DFT results

tetragonal Y₄ZrSb₅ (space group I4/mmm, #139) by r²SCAN+rVV10 => nearest neighbours (Zr–Sb) 2.95 Å, nearest neighbours (Y–Sb) 3.03 Å
monoclinic Y₄GaSeS₂ (space group P2/m, #10) by r2SCAN => nearest neighbours (Y–S) 2.79 Å, nearest neighbours (Y–Ga) 2.82 Å, nearest neighbours (Y–Se) 2.89 Å
monoclinic RhPt₃B₂ (space group C2/m, #12) by r2SCAN => nearest neighbours (Rh–B) 2.06 Å, nearest neighbours (Pt–B) 2.14 Å
rhombohedral Tb₇RhBr₁₂ (space group R-3, #148) by r²SCAN+rVV10 => nearest neighbours (Tb–Rh) 2.65 Å, nearest neighbours (Tb–Br) 2.83 Å
tetragonal SrPd₂Sn₂ (space group P4/nmm, #129) by r2SCAN => nearest neighbours (Pd–Sn) 2.66 Å, nearest neighbours (Sr–Pd) 3.53 Å
Ca3Si4 (space group Immm) by r2SCAN => nearest neighbours (Si–Si) 2.38 Å, nearest neighbours (Ca–Si) 3.06 Å
hexagonal BaAg₂Ga (space group P6₃/mmc, #194) by r2SCAN => nearest neighbours (Ag–Ga) 2.71 Å, nearest neighbours (Ba–Ag) 3.39 Å
rhombohedral Pa₂Se₂S (space group R-3m, #166) by r²SCAN+rVV10 => nearest neighbours (Pa–S) 2.74 Å, nearest neighbours (Pa–Se) 2.83 Å
Y3Ga12Al (space group P4/mmm) by r2SCAN => nearest neighbours (Ga–Al) 2.79 Å, nearest neighbours (Ga–Ga) 2.79 Å, nearest neighbours (Y–Ga) 3.00 Å
cubic KHgF₃ (space group Pm-3m, #221) by r2SCAN => nearest neighbours (Hg–F) 2.26 Å, nearest neighbours (K–F) 3.19 Å
cubic Co₂PdTe₄ (space group Fd-3m, #227) by r2SCAN => nearest neighbours (Co–Te) 2.55 Å, nearest neighbours (Pd–Te) 2.59 Å
hexagonal YMgRu (space group P-62m, #189) by r2SCAN => nearest neighbours (Mg–Ru) 2.69 Å, nearest neighbours (Y–Ru) 2.98 Å
orthorhombic Nb₂Ru₃Al (space group Cmmm, #65) by r2SCAN => nearest neighbours (Nb–Ru) 2.66 Å, nearest neighbours (Ru–Al) 2.66 Å
hexagonal BaZnSn (space group P6₃/mmc, #194) by r2SCAN => nearest neighbours (Zn–Sn) 2.70 Å, nearest neighbours (Ba–Sn) 3.68 Å, nearest neighbours (Ba–Zn) 3.68 Å
orthorhombic Hf₂Fe₂In (space group Cmmm, #65) by r2SCAN => nearest neighbours (Fe–Fe) 2.32 Å, nearest neighbours (Hf–Fe) 2.68 Å, nearest neighbours (Fe–In) 2.78 Å
orthorhombic LaYNi₃ (space group Cmcm, #63) by r2SCAN => nearest neighbours (Ni–Ni) 2.36 Å, nearest neighbours (Y–Ni) 2.82 Å, nearest neighbours (La–Ni) 3.05 Å
monoclinic Ag₅Ga₂ (space group C2/c, #15) by r2SCAN => nearest neighbours (Ag–Ga) 2.79 Å
cubic CsYbBr₃ (space group Pm-3m, #221) by r²SCAN+rVV10 => nearest neighbours (Yb–Br) 2.83 Å, nearest neighbours (Cs–Br) 4.00 Å
tetragonal In₂SnSe (space group I-42d, #122) by r²SCAN+rVV10 => nearest neighbours (In–Se) 2.76 Å, nearest neighbours (In–Sn) 2.78 Å
TmYO2(OH)2 (space group Pm) by r2SCAN => nearest neighbours (O–H) 0.96 Å, nearest neighbours (Tm–O) 2.23 Å, nearest neighbours (Y–O) 2.26 Å
monoclinic LiCePa₂Se₄ (space group P2/m, #10) by r2SCAN => nearest neighbours (Li–Se) 2.83 Å, nearest neighbours (Pa–Se) 2.91 Å, nearest neighbours (Ce–Se) 2.93 Å
trigonal KScPuCl₆ (space group P-31c, #163) by r²SCAN+rVV10 => nearest neighbours (Sc–Cl) 2.52 Å, nearest neighbours (Pu–Cl) 2.81 Å, nearest neighbours (K–Cl) 3.07 Å
tetragonal La₂TiPt₃Ga₄ (space group P-4m2, #115) by r2SCAN => nearest neighbours (Pt–Ga) 2.53 Å, nearest neighbours (Ti–Ga) 2.63 Å, nearest neighbours (La–Ga) 3.25 Å
monoclinic SrCe(PO₄)₂ (space group C2/m, #12) by r2SCAN => nearest neighbours (P–O) 1.50 Å, nearest neighbours (Ce–O) 2.21 Å, nearest neighbours (Sr–O) 2.53 Å
orthorhombic CaGa₂Al (space group Pnma, #62) by r2SCAN => nearest neighbours (Ga–Ga) 2.47 Å, nearest neighbours (Ga–Al) 2.57 Å, nearest neighbours (Ca–Ga) 3.12 Å
monoclinic Y₂NiPdO₆ (space group P2₁/c, #14) by r²SCAN+U => nearest neighbours (Pd–O) 2.00 Å, nearest neighbours (Ni–O) 2.02 Å, nearest neighbours (Y–O) 2.23 Å
tetragonal MgTi₂FeIr₂Al₂ (space group P-4m2, #115) by r2SCAN => nearest neighbours (Ti–Fe) 2.60 Å, nearest neighbours (Ti–Ir) 2.60 Å, nearest neighbours (Fe–Al) 2.61 Å, nearest neighbours (Ir–Al) 2.61 Å, nearest neighbours (Mg–Al) 2.70 Å
orthorhombic HfTiAs (space group Pnma, #62) by r2SCAN => nearest neighbours (Ti–As) 2.58 Å, nearest neighbours (Hf–As) 2.75 Å
rhombohedral Ti₂Mo₅ (space group R-3m, #166) by r2SCAN => nearest neighbours (Mo–Mo) 2.66 Å, nearest neighbours (Ti–Mo) 2.70 Å
orthorhombic Y₂CoNiSi₄ (space group Amm2, #38) by r2SCAN => nearest neighbours (Co–Si) 2.22 Å, nearest neighbours (Ni–Si) 2.23 Å, nearest neighbours (Y–Si) 3.00 Å
monoclinic Ca₂GeAs₂ (space group P2₁/c, #14) by r2SCAN => nearest neighbours (Ge–As) 2.38 Å, nearest neighbours (Ca–As) 2.93 Å
trigonal CsLaFeZr₆Cl₁₈ (space group P-31c, #163) by r²SCAN+rVV10 => nearest neighbours (Fe–Zr) 2.41 Å, nearest neighbours (Zr–Cl) 2.55 Å, nearest neighbours (La–Cl) 2.80 Å, nearest neighbours (Cs–Cl) 3.80 Å